First-principles data

| Crystal | Space group | Functional | Result | lab value |
|---|---|---|---|---|
| RhPt3In2 | #26 | r2SCAN | energy above hull 66 meV/atom; cohesive energy 4.97 eV/atom; states at Fermi level 0.58 per eV per atom; unenhanced Sommerfeld coefficient 8.16 mJ/(mol K²); density 15.45 g/cm³; formation energy with spin-orbit coupling -0.392 eV/atom | - |
| Ba2La3Ti2Nb2O15 | #165 | r2SCAN+U | energy above hull 10 meV/atom; states at Fermi level 0.04 per eV per atom; unenhanced Sommerfeld coefficient 2.4 mJ/(mol K²); density 6.24 g/cm³ | - |
| LaYAl2 | Fm-3m | r2SCAN | energy above hull 68 meV/atom; cohesive energy 4.21 eV/atom; states at Fermi level 0.35 per eV per atom; unenhanced Sommerfeld coefficient 3.24 mJ/(mol K²); density 4.59 g/cm³ | - |
| Sc2MgAg6 | C2/m | r2SCAN | energy above hull 52 meV/atom; cohesive energy 3.19 eV/atom; states at Fermi level 0.49 per eV per atom; unenhanced Sommerfeld coefficient 10.44 mJ/(mol K²); density 7.62 g/cm³ | - |
| Ag2S | #19 | r2SCAN | energy above hull 21 meV/atom; cohesive energy 3.00 eV/atom; states at Fermi level 0.017 per eV per atom; unenhanced Sommerfeld coefficient 0.12 mJ/(mol K²); density 7.50 g/cm³ | Ag2S (P21/c): cohesive energy = 3.03 eV per atom (heats of formation); Ag2S (β, acanthite, P21/c): density = 7.326 g/cm³ |
| NaPdTeO6 | #163 | r2SCAN | energy above hull 88 meV/atom; cohesive energy 3.63 eV/atom; states at Fermi level 0.50 per eV per atom; unenhanced Sommerfeld coefficient 10.71 mJ/(mol K²); density 5.03 g/cm³; formation energy with spin-orbit coupling -0.906 eV/atom | - |
| Ga13Al3 | #1 | r2SCAN | energy above hull 94 meV/atom; cohesive energy 2.89 eV/atom; states at Fermi level 0.33 per eV per atom; unenhanced Sommerfeld coefficient 12.3 mJ/(mol K²); density 5.77 g/cm³ | - |
| ScPt2Zn | Pmmn | r2SCAN | energy above hull 18 meV/atom; cohesive energy 5.25 eV/atom; states at Fermi level 0.37 per eV per atom; unenhanced Sommerfeld coefficient 3.52 mJ/(mol K²); density 13.18 g/cm³; formation energy with spin-orbit coupling -1.000 eV/atom | - |
| La3Ge2Cl | #71 | r2SCAN | energy above hull 0.0 meV/atom; cohesive energy 4.89 eV/atom; states at Fermi level 0.18 per eV per atom; unenhanced Sommerfeld coefficient 2.64 mJ/(mol K²); density 5.56 g/cm³ | - |
| CsSnI4 | #63 | r2SCAN+rVV10 | energy above hull 67 meV/atom; cohesive energy 2.55 eV/atom; states at Fermi level 0.25 per eV per atom; unenhanced Sommerfeld coefficient 3.54 mJ/(mol K²); density 4.62 g/cm³; formation energy with spin-orbit coupling -0.868 eV/atom | - |
| AlIr2O6 | #150 | r2SCAN | energy above hull 56 meV/atom; cohesive energy 5.39 eV/atom; states at Fermi level 0.44 per eV per atom; unenhanced Sommerfeld coefficient 9.27 mJ/(mol K²); density 9.49 g/cm³; formation energy with spin-orbit coupling -1.542 eV/atom | - |
| Pd2PtSb | #123 | r2SCAN | energy above hull 86 meV/atom; cohesive energy 4.40 eV/atom; states at Fermi level 0.79 per eV per atom; unenhanced Sommerfeld coefficient 7.44 mJ/(mol K²); density 13.44 g/cm³; formation energy with spin-orbit coupling -0.270 eV/atom | - |
| Ag3Zn3Ga2 | #12 | r2SCAN | energy above hull 87 meV/atom; cohesive energy 2.29 eV/atom; states at Fermi level 0.21 per eV per atom; unenhanced Sommerfeld coefficient 3.92 mJ/(mol K²); density 8.40 g/cm³ | - |
| Y5IrCu4 | P4/mmm | r2SCAN | energy above hull 46 meV/atom; cohesive energy 4.68 eV/atom; states at Fermi level 0.67 per eV per atom; unenhanced Sommerfeld coefficient 15.8 mJ/(mol K²); density 7.16 g/cm³; formation energy with spin-orbit coupling -0.348 eV/atom | - |
| La2Pt4AgSn3 | #115 | r2SCAN | energy above hull 56 meV/atom; cohesive energy 5.19 eV/atom; states at Fermi level 0.51 per eV per atom; unenhanced Sommerfeld coefficient 12.1 mJ/(mol K²); density 11.28 g/cm³; formation energy with spin-orbit coupling -0.838 eV/atom | - |
| MnAgZn6 | P4/mmm | r2SCAN | energy above hull 28 meV/atom; cohesive energy 1.91 eV/atom; states at Fermi level 0.28 per eV per atom; unenhanced Sommerfeld coefficient 5.28 mJ/(mol K²); density 8.02 g/cm³ | - |